C4H18B10N2 [C2/c] by r2SCAN+rVV10 => stiffness matrix element C44 7.5 GPa, stiffness matrix element C55 9.7 GPa, stiffness matrix element C66 8.8 GPa, stiffness matrix element C15 0.4 GPa, stiffness matrix element C25 0.4 GPa, stiffness matrix element C35 5.8 GPa
C5H11NO5S [P-1] by r2SCAN+rVV10 => stiffness matrix element C45 -2.2 GPa, stiffness matrix element C46 -0.3 GPa, stiffness matrix element C56 0.9 GPa
TaNi3Zn2 [P4/mmm] by r2SCAN meta-GGA => stiffness matrix element C11 253 GPa, stiffness matrix element C12 148 GPa, stiffness matrix element C13 166 GPa, stiffness matrix element C33 212 GPa, stiffness matrix element C44 126 GPa, stiffness matrix element C66 75.5 GPa
VRhO4 [Pnc2] by r2SCAN meta-GGA => stiffness matrix element C44 70.7 GPa, stiffness matrix element C55 100 GPa, stiffness matrix element C66 135 GPa
AuIr2Nb2 [P4/mbm] by r2SCAN meta-GGA => stiffness matrix element C11 269 GPa, stiffness matrix element C12 206 GPa, stiffness matrix element C13 192 GPa, stiffness matrix element C33 352 GPa, stiffness matrix element C44 86.6 GPa, stiffness matrix element C66 65.7 GPa
ZnHgSe2 [P-4m2] by r2SCAN+rVV10 => stiffness matrix element C11 90.8 GPa, stiffness matrix element C12 34.6 GPa, stiffness matrix element C13 52.9 GPa, stiffness matrix element C33 77.7 GPa, stiffness matrix element C44 25.2 GPa, stiffness matrix element C66 11.2 GPa
Pd2MgAs [Pnma] by r2SCAN meta-GGA => stiffness matrix element C44 53.4 GPa, stiffness matrix element C55 22.1 GPa, stiffness matrix element C66 41.3 GPa
PdBa2H2S10O34 [P-1] by r2SCAN meta-GGA => stiffness matrix element C11 44.5 GPa, stiffness matrix element C12 23.8 GPa, stiffness matrix element C13 15.8 GPa, stiffness matrix element C22 53.7 GPa, stiffness matrix element C23 23.4 GPa, stiffness matrix element C33 47.3 GPa
Al6Ag5 [C2/m] by r2SCAN meta-GGA => stiffness matrix element C46 6.5 GPa
SrCr2O4 [P21/m] by r2SCAN+U => stiffness matrix element C44 49.5 GPa, stiffness matrix element C55 61.4 GPa, stiffness matrix element C66 79.0 GPa, stiffness matrix element C15 -0.3 GPa, stiffness matrix element C25 -0.4 GPa, stiffness matrix element C35 -0.1 GPa
Zr2Ba2O5 [Imma] by r2SCAN meta-GGA => stiffness matrix element C11 201 GPa, stiffness matrix element C12 68.3 GPa, stiffness matrix element C13 62.8 GPa, stiffness matrix element C22 301 GPa, stiffness matrix element C23 69.2 GPa, stiffness matrix element C33 208 GPa
TiCs2P4O13 [P-1] by r2SCAN meta-GGA => stiffness matrix element C45 -2.3 GPa, stiffness matrix element C46 -1.2 GPa, stiffness matrix element C56 8.5 GPa
GaSr4Si3 [Pmm2] by r2SCAN meta-GGA => stiffness matrix element C11 97.4 GPa, stiffness matrix element C12 23.4 GPa, stiffness matrix element C13 18.3 GPa, stiffness matrix element C22 86.7 GPa, stiffness matrix element C23 24.2 GPa, stiffness matrix element C33 73.7 GPa
RhNiLa2 [Amm2] by r2SCAN meta-GGA => stiffness matrix element C11 91.9 GPa, stiffness matrix element C12 66.5 GPa, stiffness matrix element C13 63.7 GPa, stiffness matrix element C22 107 GPa, stiffness matrix element C23 48.0 GPa, stiffness matrix element C33 76.8 GPa
Co8Mn [I4/mmm] by r2SCAN meta-GGA => stiffness matrix element C11 340 GPa, stiffness matrix element C12 81.0 GPa, stiffness matrix element C13 169 GPa, stiffness matrix element C33 236 GPa, stiffness matrix element C44 139 GPa, stiffness matrix element C66 37.5 GPa
TiMnAs2 [P-3m1] by r2SCAN meta-GGA => stiffness matrix element C11 152 GPa, stiffness matrix element C12 53.2 GPa, stiffness matrix element C13 58.0 GPa, stiffness matrix element C33 169 GPa, stiffness matrix element C44 87.9 GPa, stiffness matrix element C14 -1.1 GPa
CaB2S4 [R-3] by r2SCAN meta-GGA => stiffness matrix element C11 84.6 GPa, stiffness matrix element C12 37.6 GPa, stiffness matrix element C13 8.7 GPa, stiffness matrix element C33 36.9 GPa, stiffness matrix element C44 3.0 GPa, stiffness matrix element C14 -1.2 GPa
Ir2MgO6 [P321] by r2SCAN meta-GGA => stiffness matrix element C11 381 GPa, stiffness matrix element C12 164 GPa, stiffness matrix element C13 181 GPa, stiffness matrix element C33 272 GPa, stiffness matrix element C44 171 GPa, stiffness matrix element C14 3.0 GPa
RhNiTi4 [P4/mmm] by r2SCAN meta-GGA => stiffness matrix element C11 280 GPa, stiffness matrix element C12 103 GPa, stiffness matrix element C13 120 GPa, stiffness matrix element C33 218 GPa, stiffness matrix element C44 85.1 GPa, stiffness matrix element C66 65.6 GPa
La2Ca3Si4 [P21/c] by r2SCAN meta-GGA => stiffness matrix element C46 -2.0 GPa
La6OsI10 [P-1] by r2SCAN+rVV10 => stiffness matrix element C24 1.3 GPa, stiffness matrix element C25 -0.3 GPa, stiffness matrix element C26 -5.4 GPa, stiffness matrix element C34 -6.3 GPa, stiffness matrix element C35 -4.3 GPa, stiffness matrix element C36 2.2 GPa
Sc2Rh3Ir3B4 [P2/m] by r2SCAN meta-GGA => stiffness matrix element C11 398 GPa, stiffness matrix element C12 194 GPa, stiffness matrix element C13 143 GPa, stiffness matrix element C22 396 GPa, stiffness matrix element C23 200 GPa, stiffness matrix element C33 408 GPa
Zn13Y [Fm-3c] by r2SCAN meta-GGA => stiffness matrix element C11 172 GPa, stiffness matrix element C12 58.3 GPa, stiffness matrix element C44 35.4 GPa
IrNiV6 [Pm-3] by r2SCAN meta-GGA => stiffness matrix element C11 428 GPa, stiffness matrix element C12 138 GPa, stiffness matrix element C44 95.4 GPa
ErNi2B2C [I4/mmm] by r2SCAN meta-GGA => stiffness matrix element C11 306 GPa, stiffness matrix element C12 161 GPa, stiffness matrix element C13 142 GPa, stiffness matrix element C33 301 GPa, stiffness matrix element C44 64.3 GPa, stiffness matrix element C66 149 GPa
Al2La2GeS8 [Cmc21] by r2SCAN meta-GGA => stiffness matrix element C44 18.6 GPa, stiffness matrix element C55 23.4 GPa, stiffness matrix element C66 34.5 GPa
CoV [Pm-3m] by r2SCAN meta-GGA => stiffness matrix element C11 322 GPa, stiffness matrix element C12 155 GPa, stiffness matrix element C44 122 GPa
Pb2BaIF5 [P4/nmm] by r2SCAN meta-GGA => stiffness matrix element C11 63.7 GPa, stiffness matrix element C12 35.7 GPa, stiffness matrix element C13 29.5 GPa, stiffness matrix element C33 45.7 GPa, stiffness matrix element C44 13.7 GPa, stiffness matrix element C66 34.2 GPa
Sc6Ge2AsS3 [C2/m] by r2SCAN meta-GGA => stiffness matrix element C46 -10.1 GPa
LaCuIn4 [Cmcm] by r2SCAN meta-GGA => stiffness matrix element C11 104 GPa, stiffness matrix element C12 37.7 GPa, stiffness matrix element C13 55.9 GPa, stiffness matrix element C22 107 GPa, stiffness matrix element C23 39.3 GPa, stiffness matrix element C33 101 GPa
ScBiSr2O6 [P21/c] by r2SCAN meta-GGA => stiffness matrix element C46 0.9 GPa
Rh6ZrHf [P4/mmm] by r2SCAN meta-GGA => stiffness matrix element C11 421 GPa, stiffness matrix element C12 107 GPa, stiffness matrix element C13 177 GPa, stiffness matrix element C33 350 GPa, stiffness matrix element C44 157 GPa, stiffness matrix element C66 86.7 GPa